Q: What does DD-RSH-CAM give for a substitutional Li impurity at the Sr site (Li<sub>Sr</sub>) in Ga4 O15 Sr6 Y2 (C2) (Wyckoff position 2a (0, 0, 0)) (remark: further charges may be stable)?
A: The transition level above valence band (0/-1) is 2.27 eV and the transition level below conduction band (0/-1) is 4.63 eV.

Q: What does r2SCAN meta-GGA give for a substitutional Co impurity at the Al site (Co<sub>Al</sub>) in a-Al<sub>0.4</sub>O<sub>0.6</sub> (averaged over sites) (remark: the same calculation in HSE06 failed its lab check; a learned potential made the glass)?
A: The transition level above valence band (+1/0) is 0.06 eV, the transition level above valence band (0/-1) is 1.64 eV and the transition level above valence band (-1/-2) is 4.43 eV.

Task: estimate the r2SCAN+rVV10 with HSE06 band edges result for a missing As atom (v<sub>As</sub>) in As2 S2 Se1 (P2<sub>1</sub>/c) (Wyckoff 4e, x = 0.29, y = 0.67, z = 0.98).
Answer: transition level above valence band (+1/-1) 0.91 eV, transition level below conduction band (+1/-1) 0.88 eV, transition level above valence band (-1/-3) 1.53 eV and transition level below conduction band (-1/-3) 0.27 eV

Q: What does HSE06 hybrid DFT give for the C-N pair (C<sub>Si</sub>–N<sub>C</sub>) in 3C-carborundum (F-43m)?
A: The transition level above valence band (+1/0) is 1.75 eV and the transition level below conduction band (+1/0) is 0.48 eV.

Task: estimate the HSE06 hybrid DFT result for a missing Ge atom (v<sub>Ge</sub>) in lithium calcium germanate (I-42m) (remark: further charges may be stable).
Answer: transition level above valence band (+2/+1) 1.99 eV, transition level below conduction band (+2/+1) 4.19 eV, transition level above valence band (+1/0) 2.15 eV and transition level below conduction band (+1/0) 4.02 eV

Task: estimate the r2SCAN with HSE06 band edges result for S on the Zn site (S<sub>Zn</sub>) in Hg1 S3 Zn2 (Fdd2) (Wyckoff position 8a (0, 0, 1.0)).
Answer: transition level above valence band (+2/+1) 0.46 eV, transition level below conduction band (+2/+1) 1.64 eV, transition level above valence band (+1/0) 0.92 eV, transition level below conduction band (+1/0) 1.18 eV, transition level above valence band (0/-1) 1.61 eV and transition level below conduction band (0/-1) 0.50 eV

Q: What does r2SCAN with HSE06 band edges give for Al on the Cu site (Al<sub>Cu</sub>) in 2H-copper(I) aluminate?
A: The transition level above valence band (0/-1) is 3.09 eV and the transition level below conduction band (0/-1) is 0.40 eV.

Q: What does HSE06 hybrid DFT give for a substitutional Pb impurity at the Hf site (Pb<sub>Hf</sub>) in a-Hf<sub>0.1667</sub>Si<sub>0.1667</sub>O<sub>0.6667</sub> (averaged over sites) (remark: this method failed its lab check; a learned potential made the glass)?
A: The transition level above valence band (0/-1) is 2.59 eV, the transition level below conduction band (0/-1) is 3.35 eV, the transition level above valence band (-1/-2) is 2.04 eV, the transition level below conduction band (-1/-2) is 3.90 eV, the transition level above valence band (0/-2) is 2.31 eV and the transition level below conduction band (0/-2) is 3.63 eV.

Q: What does DD-RSH-CAM give for O vacancy in Ba7SrTi8O24 (I4mm) (site 8d at 0.25 0 0.87) (remark: further charges may be stable; By its imaginary polar vibration the perfect crystal would distort at 0 K, and these numbers are for the undistorted form)?
A: The transition level above valence band (+2/+1) is 3.56 eV.

Q: What does r2SCAN with HSE06 band edges give for S on the Ga site (S<sub>Ga</sub>) in hexagonal gallium sesquisulfide (P6<sub>1</sub>) (Wyckoff position 6a (0.02, 0.36, 0.66))?
A: The transition level above valence band (+1/0) is 0.87 eV, the transition level below conduction band (+1/0) is 2.06 eV, the transition level above valence band (0/-1) is 1.03 eV, the transition level below conduction band (0/-1) is 1.89 eV, the transition level above valence band (-1/-2) is 1.99 eV and the transition level below conduction band (-1/-2) is 0.94 eV.

Q: What does HSE06 hybrid DFT give for interstitial Ti in Sr5Ti2N6 (C2/c) (remark: further charges may be stable)?
A: The transition level above valence band (+1/0) is 2.32 eV and the transition level below conduction band (+1/0) is 0.27 eV.

Q: What does DD-RSH-CAM give for interstitial H in CdZn4Se5 (I-4m2)?
A: The transition level above valence band (+1/-1) is 2.08 eV and the transition level below conduction band (+1/-1) is 0.62 eV.

Task: estimate the DD-RSH-CAM result for a missing H atom (v<sub>H</sub>) in C<sub>22</sub>H<sub>34</sub>Cu<sub>2</sub>I<sub>2</sub>O<sub>4</sub>S<sub>4</sub> (C2/m).
Answer: transition level above valence band (+1/0) 1.24 eV, transition level below conduction band (+1/0) 4.22 eV, transition level above valence band (0/-1) 4.73 eV and transition level below conduction band (0/-1) 0.72 eV

Task: estimate the r2SCAN with HSE06 band edges result for a substitutional F impurity at the S site (F<sub>S</sub>) in calcium gallium sulfide (Fddd) (32h position, fractional coordinates 0.0, 0.34, 0.5).
Answer: transition level above valence band (+1/-1) 2.42 eV and transition level below conduction band (+1/-1) 1.53 eV

Task: estimate the HSE06 hybrid DFT result for Zr on Sm's site in NaSmSe2 (R-3m) (remark: further charges may be stable; 4f levels left out).
Answer: transition level above valence band (+1/0) 2.16 eV and transition level below conduction band (+1/0) 0.38 eV

Task: estimate the HSE06 hybrid DFT result for a substitutional Si impurity at the Al site (Si<sub>Al</sub>) in Ag1 Al1 Cd1 Te3 (Cm).
Answer: transition level above valence band (+1/0) 0.86 eV, transition level below conduction band (+1/0) 0.46 eV, transition level above valence band (0/-1) 1.14 eV and transition level below conduction band (0/-1) 0.19 eV

Task: estimate the DD-RSH-CAM result for a substitutional Mn impurity at the Ca site (Mn<sub>Ca</sub>) in calcium nitride fluoride (Fd-3m).
Answer: transition level above valence band (-2/-3) 3.53 eV and transition level below conduction band (-2/-3) 0.33 eV

Task: estimate the HSE06 hybrid DFT result for a missing H atom (v<sub>H</sub>) in rubidium bisulfate (Pc) (Wyckoff position 2a (0.0, 0.43, 0.3)) (remark: further charges may be stable).
Answer: transition level above valence band (0/-1) 1.73 eV and transition level below conduction band (0/-1) 5.64 eV

Q: What does HSE06 hybrid DFT give for the Si-Si pair (Si<sub>Sc</sub>–Si<sub>Sc</sub>) in cubic scandium(III) oxide (remark: some electrons of Si_Sc–Si_Sc(-4) may be the host's own)?
A: The transition level above valence band (-2/-4) is 5.37 eV and the transition level below conduction band (-2/-4) is 0.32 eV.

Task: estimate the HSE06 hybrid DFT result for the N-Ti pair (N<sub>O</sub>–Ti<sub>Zr</sub>) in monoclinic zirconium oxide (P2<sub>1</sub>/c) (remark: N_O–Ti_Zr(+5) may not be converged).
Answer: transition level above valence band (+5/+4) 1.03 eV and transition level below conduction band (+5/+4) 4.17 eV

Task: estimate the r2SCAN with HSE06 band edges result for a substitutional Y impurity at the Sr site (Y<sub>Sr</sub>) in strontium chromate(VI) (I4<sub>1</sub>/a) (remark: further charges may be stable).
Answer: transition level above valence band (+1/0) 2.84 eV and transition level below conduction band (+1/0) 1.01 eV

Q: What does DD-RSH-CAM give for a missing S atom (v<sub>S</sub>) in Ag1 Ca1 S3 Sc1 (P2<sub>1</sub>/m) (Wyckoff 2e, x = 0.69, y = 0.25, z = 0.96) (remark: further charges may be stable; From another starting structure this defect rearranged the whole cell, so a lower form exists, its energies are upper limits, and its levels may be wrong)?
A: The transition level above valence band (+2/0) is 0.47 eV and the transition level below conduction band (+2/0) is 1.52 eV.

Task: estimate the HSE06 hybrid DFT result for O on Cl's site in CsAgCl2 (Cmcm) (site 4c at 0 0.72 0.25) (remark: further charges may be stable).
Answer: transition level above valence band (0/-1) 1.25 eV and transition level below conduction band (0/-1) 2.54 eV

Q: What does HSE06 hybrid DFT give for a substitutional N impurity at the O site (N<sub>O</sub>) in anatase titania (remark: further charges may be stable)?
A: The transition level above valence band (+2/-1) is 2.03 eV and the transition level below conduction band (+2/-1) is 1.64 eV.